Calculated properties

HSE06 fit to orders run on ReSi2O6 (space group P-31m, #162), transition: Néel finished: paramagnetic Curie temperature θ_p by energy-mapping analysis with HSE06 = -132 K